First-principles data

Q: What does r2SCAN meta-GGA give for CaCuAl$_{2}$ [Cmcm, orthorhombic]?
A: The unit cell volume (Z = 4) is 307.4 Å³ and the volume per atom is 19.21 Å³.

Task: estimate the r2SCAN meta-GGA result for Rh$_{2}$Sb [Fm$\bar{3}$m, cubic].
Answer: unit cell volume (Z = 4) 215.4 Å³ and volume per atom 17.95 Å³

Q: What does Stillinger-Weber (force field) give for CdZn$_{5}$Se$_{4}$Te$_{2}$ [P31m, trigonal]?
A: The unit cell volume is 306.1 Å³, the number of atoms in the cell is 12 and the volume per atom is 25.51 Å³.

Task: estimate the DFT (PBEsol) result for NiCu2Sn2 [P-6m2].
Answer: unit-cell volume 79.99 Å³, number of atoms in the cell 5 and volume per atom 16.00 Å³

Task: estimate the MACE-MPA-0 (machine-learned potential) result for AuPbBi [P3m1].
Answer: unit cell volume 93.48 Å³, number of atoms in the cell 3 and volume per atom 31.16 Å³

Task: estimate the SevenNet-0 (machine-learned potential) result for Ag2CuSiO4 [I-4].
Answer: cell volume 212.9 Å³ and number of formula units Z 2

Task: estimate the BEEF-vdW result for TiV$_{2}$MoSi$_{2}$ [Pm, monoclinic].
Answer: volume of the conventional unit cell (6 atoms) 84.38 Å³

Task: estimate the r2SCAN meta-GGA result for In$_{2}$GaAlAs$_{4}$ [Pc, monoclinic].
Answer: cell volume 407.2 Å³, number of formula units Z 2 and volume per atom 25.45 Å³

Q: What does DFT (PBE) give for L12 TiPd3 [Pm-3m]?
A: The unit-cell volume is 60.26 Å³ and the number of atoms in the cell is 4.

Q: What does SevenNet-l3i5 (machine-learned potential) give for YScTa$_{2}$O$_{8}$ [P2, monoclinic]?
A: The conventional cell volume (Z = 1) is 151.1 Å³.

Task: estimate the r2SCAN+D3(BJ)-ATM+SOC result for Pd$_{2}$AsTe [P$\bar{6}$m2, hexagonal].
Answer: volume of the unit cell (4 atoms) 77.76 Å³

Task: estimate the PET-MAD-S 1.6 (machine-learned potential) result for Mg$_{5}$Pd [P$\bar{6}$2m, hexagonal].
Answer: volume of the unit cell (6 atoms) 117.5 Å³ and volume per atom 19.58 Å³